Calculated properties

At the r²SCAN level, monoclinic Mg$_8$Pt$_2$Ge (C2/m) shows a unscreened plasma energy of free electrons of 4.82 eV, a least unscreened plasma energy over polarisations of 4.33 eV, a lowest plasmon of 12.94 eV, a plasmonic quality −ε1/ε2 at 633 nm of 0.44, a sunlight absorbed by an opaque piece of 33 % and a daylight through a 10 nm film of 22 %. According to r²SCAN, Ti3Cu2Ga (P4/mmm) has a mean Bader charge (Ti) of 1.10 e, a mean Bader charge (Cu) of -1.13 e and a mean Bader charge (Ga) of -1.03 e.